DFT results

* orthorhombic IrBaS2 in Cmcm: GGA-PBEsol unit cell volume 381.4 Å³, number of atoms in the cell 16, volume per atom 23.84 Å³
* hexagonal GaMnCe3S7 in P6_3: r²SCAN volume of the unit cell (Z = 2) 540.0 Å³, volume per atom 22.50 Å³
* trigonal Au2Cu7 in P-31m: SevenNet-l3i5 (machine-learned potential) unit cell volume 121.0 Å³, number of atoms in the cell 9
* VPt5 in P4/mmm: TM cell volume (6 atoms) 87.99 Å³
* monoclinic Ti2Zr2N3 in C2/m: r²SCAN cell volume V 172.4 Å³, number of atoms in the cell 14
* tetragonal ZnAgH2 in P4/mmm: PET-OMAD-S (machine-learned potential) volume of the unit cell 43.40 Å³, number of formula units Z 1
* monoclinic Co2RuLa in C2/m: SevenNet-0 (machine-learned potential) unit cell volume 147.4 Å³, number of atoms in the cell 8, volume per atom 18.43 Å³
* rock-salt InAs in Fm-3m: PBE+rVV10L cell volume (Z = 4) 187.2 Å³
* Sn3SiC4 in P-43m: optB86b-vdW cell volume V (8 atoms) 117.3 Å³, volume per atom 14.66 Å³
* Ag2CaZrO4 in C2/m: GGA-PBE cell volume V (16 atoms) 254.4 Å³, volume per atom 15.90 Å³
* TiO2-II in Pbcn: GFN1-xTB (tight binding) cell volume (Z = 4) 109.9 Å³, volume per atom 9.156 Å³
* monoclinic TlAuCl4 in C2/m: PBE+D3(BJ) unit-cell volume (Z = 2) 319.4 Å³